Crystal  Symmetry  Functional  Result
Pb4Sn4S4TeSe3  Cm  DFT-PBEsol  cell volume V 844.2 Å³; number of formula units Z 2
Cu2PtPd  P4/mmm, No. 123  PET-OMAD-S (machine-learned potential)  cell volume V (Z = 1) 52.29 Å³
MoBr4  Cmc21  r²SCAN+U+rVV10  conventional cell volume 1162 Å³; number of atoms in the cell 40
V2Ca3O8  C2/m, No. 12  PET-OMat-S+D3(BJ) (machine-learned potential)  cell volume 342.6 Å³; number of formula units Z 2